Calculated properties

AlPt2In in #63, constrained to the MgPt2In lattice / HSE / near-Fermi-level density of states (DOS, window half-width ≈ 0.2 eV): 0.308 states/eV per atom
Ti5Ga in #65, +3% [001] uniaxial strain / r²SCAN / minimum optical phonon frequency ω_min at the Γ point (imaginary modes negative): 162.8 cm^-1
V3RuIr6 in #11 / r²SCAN / D(E_F): 0.55 per eV per atom
BaYCuSe3 in #63, substitutional lanthanum on the barium site (LaBa), under the most favorable growth conditions for the defect / r2SCAN+rVV10 with HSE06 band edges (remark: further charges may be stable) / midgap formation energy: 0.18 eV
CaZrAs2 in #166 / PBEsol with the coupling to phonons / Sommerfeld coefficient: 1.89 mJ/(mol K²)
HgNb2O6 in #12 / r²SCAN / energy separation ΔE to the next valence band: 1.13 eV
BaZnPb6 in P4/mmm / PET-MAD-S 1.6 (machine-learned potential) / E_f: -0.17 eV per atom
AuGe2S2 in #12, free holes / HSE06 + SOC / maximum power factor per unit relaxation time (PF/τ) at 900 K: 6.7 ×10¹⁰ W/(m K² s)
Sr3Mn2O6 in #139 / r2SCAN+U / Sr root mean square displacement (1D RMSD) at 298 K: 0.074 Å / Mn root mean square displacement (1D RMSD) at 298 K: 0.058 Å / O root mean square displacement (1D RMSD) at 298 K: 0.084 Å
TiFe6Ge6 in P6/mmm, dilute B solute on Ge's site / r²SCAN (remark: with a chemical potential of 0.0 eV for the replaced atom) / solution energy relative to the elemental solute: 1.09 eV
MnSn2SbSe5 in #36 / HSE / calculated E_gap: 0.28 eV
CuFeSe4 in #14 / r²SCAN / PDOS(E_F) of copper 3d orbitals per eV per atom of Cu: 0.36 / PDOS(E_F) of iron 3d orbitals per eV per atom of Fe: 1.12 / PDOS(E_F) of selenium 4p orbitals per eV per atom of Se: 0.32